Mg4SeSTe2 [Pm, #6] | GGA-PBEsol | volume of the conventional unit cell: 227.1 Å³ | number of formula units Z: 1
AlSiS3 [P-31m, #162] | DFT-LDA | volume of the conventional unit cell: 187.9 Å³ | number of atoms in the cell: 10 | volume per atom: 18.79 Å³
intermetallic Ti6Fe2CoIr3 [I4mm, #107] | r²SCAN | volume of the conventional unit cell: 339.2 Å³ | number of atoms in the cell: 24
GeS2 [P21, #4] | PET-MAD-S 1.6 (machine-learned potential) | volume of the conventional unit cell (12 atoms): 304.3 Å³